Ti₂LiIO₆ (R3)
functional: r²SCAN+rVV10
unit cell volume (hexagonal axes): 333.7 Å³
number of atoms in the cell: 30
volume per atom: 11.12 Å³

ZrPS (P4/nmm)
functional: GGA-PBEsol
unit cell volume: 98.34 Å³
number of formula units Z: 2
volume per atom: 16.39 Å³

AlBN₂ (P4̄m2)
functional: TPSS
unit cell volume: 64.88 Å³
number of formula units Z: 2

titanium germanide (Ti₆Ge₅) (Ibam)
functional: r²SCAN
volume of the conventional unit cell (44 atoms): 697.8 Å³

Ir₂CsSiAs (I4mm)
functional: r²SCAN
volume of the conventional unit cell: 242.8 Å³
number of atoms in the cell: 10

BaSeF₆ (C2)
functional: GGA-PBEsol
unit-cell volume (Z = 2): 237.2 Å³
volume per atom: 14.82 Å³

hafnium molybdenum nitride (HfMoN₂) (P6̄m2)
functional: WC
cell volume: 49.92 Å³
number of formula units Z: 1
volume per atom: 12.48 Å³

In2ZnSiN4 (Pm)
functional: MACE-MPA-0 (machine-learned potential)
cell volume: 108.7 Å³
number of formula units Z: 1